DFT results

crystal	space group	functional	result
stannite-type CuZn$_2$GaSe$_4$	-	r2SCAN	Se c-axis RMS displacement at 298 K 0.094 angstrom; root mean square atomic displacement (Se, ⊥ c, 298 K) 0.094 angstrom
orthorhombic Cr1 Ga1 Se3	Pnma	r2SCAN	rms vibrational amplitude of Ga in the a direction at 298 K 0.114 angstrom; root-mean-square displacement of gallium atoms along b at 298 K 0.096 angstrom; Ga c-axis RMS displacement at 298 K 0.108 angstrom; rms vibrational amplitude of Cr in the a direction at 298 K 0.097 angstrom; root-mean-square displacement of chromium atoms along b at 298 K 0.085 angstrom; Cr c-axis RMS displacement at 298 K 0.092 angstrom
monoclinic Al1 Cr1 La3 S7	P2$_1$	r2SCAN	rms vibrational amplitude of Cr in the a direction at 298 K 0.101 angstrom; root-mean-square displacement of chromium atoms along b at 298 K 0.102 angstrom; Cr c-axis RMS displacement at 298 K 0.094 angstrom; rms vibrational amplitude of S in the a direction at 298 K 0.095 angstrom; root-mean-square displacement of sulfur atoms along b at 298 K 0.103 angstrom; S c-axis RMS displacement at 298 K 0.094 angstrom
tetragonal B2 Co1 Ir5 Mg2	P4/mbm	r2SCAN	Mg c-axis RMS displacement at 298 K 0.072 angstrom; root mean square atomic displacement (Mg, ⊥ c, 298 K) 0.089 angstrom; Co c-axis RMS displacement at 298 K 0.065 angstrom; root mean square atomic displacement (Co, ⊥ c, 298 K) 0.061 angstrom; Ir c-axis RMS displacement at 298 K 0.059 angstrom; root mean square atomic displacement (Ir, ⊥ c, 298 K) 0.060 angstrom
KNiPS4	P42/mnm	r²SCAN+rVV10	K c-axis RMS displacement at 298 K 0.169 angstrom; root mean square atomic displacement (K, ⊥ c, 298 K) 0.205 angstrom; Ni c-axis RMS displacement at 298 K 0.148 angstrom; root mean square atomic displacement (Ni, ⊥ c, 298 K) 0.145 angstrom; P c-axis RMS displacement at 298 K 0.149 angstrom; root mean square atomic displacement (P, ⊥ c, 298 K) 0.156 angstrom
KSCN	Pbcm	r2SCAN	rms vibrational amplitude of N in the a direction at 298 K 0.165 angstrom; root-mean-square displacement of nitrogen atoms along b at 298 K 0.163 angstrom; N c-axis RMS displacement at 298 K 0.207 angstrom; rms vibrational amplitude of S in the a direction at 298 K 0.158 angstrom; root-mean-square displacement of sulfur atoms along b at 298 K 0.153 angstrom; S c-axis RMS displacement at 298 K 0.197 angstrom
orthorhombic Ba3 Ge1 S5	Pnma	r²SCAN+rVV10	rms vibrational amplitude of S in the a direction at 298 K 0.115 angstrom; root-mean-square displacement of sulfur atoms along b at 298 K 0.115 angstrom; S c-axis RMS displacement at 298 K 0.120 angstrom
trigonal lithium barium phosphate (LiBaPO$_4$)	P31c	r2SCAN	Li c-axis RMS displacement at 298 K 0.104 angstrom; root mean square atomic displacement (Li, ⊥ c, 298 K) 0.108 angstrom; Ba c-axis RMS displacement at 298 K 0.085 angstrom; root mean square atomic displacement (Ba, ⊥ c, 298 K) 0.099 angstrom; P c-axis RMS displacement at 298 K 0.076 angstrom; root mean square atomic displacement (P, ⊥ c, 298 K) 0.081 angstrom
GdScO3	R-3	r2SCAN	Gd c-axis RMS displacement at 298 K 0.073 angstrom; root mean square atomic displacement (Gd, ⊥ c, 298 K) 0.071 angstrom; Sc c-axis RMS displacement at 298 K 0.071 angstrom; root mean square atomic displacement (Sc, ⊥ c, 298 K) 0.064 angstrom; O c-axis RMS displacement at 298 K 0.085 angstrom; root mean square atomic displacement (O, ⊥ c, 298 K) 0.079 angstrom
monoclinic iron(III) niobate (FeNbO$_4$)	C2/m	r²SCAN+U	rms vibrational amplitude of O in the a direction at 298 K 0.086 angstrom; root-mean-square displacement of oxygen atoms along b at 298 K 0.091 angstrom; O c-axis RMS displacement at 298 K 0.083 angstrom
orthorhombic Cu1 Mg1 O2	Cmme	r2SCAN	rms vibrational amplitude of Cu in the a direction at 298 K 0.068 angstrom; root-mean-square displacement of copper atoms along b at 298 K 0.059 angstrom; Cu c-axis RMS displacement at 298 K 0.072 angstrom; rms vibrational amplitude of Mg in the a direction at 298 K 0.071 angstrom; root-mean-square displacement of magnesium atoms along b at 298 K 0.066 angstrom; Mg c-axis RMS displacement at 298 K 0.072 angstrom
rhombohedral Er1 Na1 Se2	R-3m	r2SCAN	Na c-axis RMS displacement at 298 K 0.130 angstrom; root mean square atomic displacement (Na, ⊥ c, 298 K) 0.142 angstrom; Er c-axis RMS displacement at 298 K 0.103 angstrom; root mean square atomic displacement (Er, ⊥ c, 298 K) 0.085 angstrom; Se c-axis RMS displacement at 298 K 0.095 angstrom; root mean square atomic displacement (Se, ⊥ c, 298 K) 0.090 angstrom
trigonal Ca2 Cl9 Cs3 Mg1	P-3m1	r²SCAN+rVV10	Cl c-axis RMS displacement at 298 K 0.155 angstrom; root mean square atomic displacement (Cl, ⊥ c, 298 K) 0.155 angstrom
orthorhombic Mg1 Se2 Zn1	Pna2$_1$	r²SCAN+rVV10	rms vibrational amplitude of Se in the a direction at 298 K 0.108 angstrom; root-mean-square displacement of selenium atoms along b at 298 K 0.107 angstrom; Se c-axis RMS displacement at 298 K 0.108 angstrom
orthorhombic Ag1 Cu2 P1 S4	Pmn2$_1$	r2SCAN	rms vibrational amplitude of Ag in the a direction at 298 K 0.167 angstrom; root-mean-square displacement of silver atoms along b at 298 K 0.164 angstrom; Ag c-axis RMS displacement at 298 K 0.132 angstrom; rms vibrational amplitude of Cu in the a direction at 298 K 0.125 angstrom; root-mean-square displacement of copper atoms along b at 298 K 0.133 angstrom; Cu c-axis RMS displacement at 298 K 0.121 angstrom
C2H5N3OS	P21/c	r²SCAN+rVV10	rms vibrational amplitude of S in the a direction at 298 K 0.139 angstrom; root-mean-square displacement of sulfur atoms along b at 298 K 0.175 angstrom; S c-axis RMS displacement at 298 K 0.196 angstrom
orthorhombic Cu1 La1 O3	Ama2	r2SCAN	rms vibrational amplitude of O in the a direction at 298 K 0.075 angstrom; root-mean-square displacement of oxygen atoms along b at 298 K 0.084 angstrom; O c-axis RMS displacement at 298 K 0.093 angstrom
monoclinic silver chromite (AgCrO$_2$)	P2/c	r²SCAN+U	rms vibrational amplitude of Ag in the a direction at 298 K 0.071 angstrom; root-mean-square displacement of silver atoms along b at 298 K 0.094 angstrom; Ag c-axis RMS displacement at 298 K 0.095 angstrom; rms vibrational amplitude of Cr in the a direction at 298 K 0.067 angstrom; root-mean-square displacement of chromium atoms along b at 298 K 0.060 angstrom; Cr c-axis RMS displacement at 298 K 0.059 angstrom
La2B4O9	P-1	r2SCAN	rms vibrational amplitude of La in the a direction at 298 K 0.065 angstrom; root-mean-square displacement of lanthanum atoms along b at 298 K 0.064 angstrom; La c-axis RMS displacement at 298 K 0.062 angstrom; rms vibrational amplitude of B in the a direction at 298 K 0.064 angstrom; root-mean-square displacement of boron atoms along b at 298 K 0.067 angstrom; B c-axis RMS displacement at 298 K 0.066 angstrom
scheelite-type LiBiF$_4$	-	r2SCAN	Li c-axis RMS displacement at 298 K 0.142 angstrom; root mean square atomic displacement (Li, ⊥ c, 298 K) 0.112 angstrom; Bi c-axis RMS displacement at 298 K 0.099 angstrom; root mean square atomic displacement (Bi, ⊥ c, 298 K) 0.093 angstrom; F c-axis RMS displacement at 298 K 0.135 angstrom; root mean square atomic displacement (F, ⊥ c, 298 K) 0.126 angstrom
rhombohedral Mn1 Ni1 O6 Ti2	R3	r²SCAN+U	O c-axis RMS displacement at 298 K 0.076 angstrom; root mean square atomic displacement (O, ⊥ c, 298 K) 0.071 angstrom
monoclinic Cu2 Ir1 O5	C2/c	r2SCAN	rms vibrational amplitude of O in the a direction at 298 K 0.085 angstrom; root-mean-square displacement of oxygen atoms along b at 298 K 0.079 angstrom; O c-axis RMS displacement at 298 K 0.082 angstrom
triclinic Ba2 O3 Pb1	P-1	r2SCAN	rms vibrational amplitude of O in the a direction at 298 K 0.138 angstrom; root-mean-square displacement of oxygen atoms along b at 298 K 0.124 angstrom; O c-axis RMS displacement at 298 K 0.125 angstrom
trigonal F6 Sr1 Zn2	P-31m	r2SCAN	Sr c-axis RMS displacement at 298 K 0.086 angstrom; root mean square atomic displacement (Sr, ⊥ c, 298 K) 0.110 angstrom; Zn c-axis RMS displacement at 298 K 0.113 angstrom; root mean square atomic displacement (Zn, ⊥ c, 298 K) 0.094 angstrom; F c-axis RMS displacement at 298 K 0.137 angstrom; root mean square atomic displacement (F, ⊥ c, 298 K) 0.128 angstrom